DFT results

According to PBE+U, Ca₄Cr₇O₁₆ (Fmm2) has a total magnetic moment of 0.00 μB/formula unit.

At the r²SCAN+rVV10 level, FeO (iron monoxide) (P4/nmm) shows a net magnetic moment of 0.00 μB per formula unit.

At the r2SCAN meta-GGA level, LaNaO₇Ta₂ (P4₁22) shows a net moment of 0.00 μB/formula unit.

According to TASK, NiPSe3 (R3) has a magnetic moment of 0.00 μB per formula unit.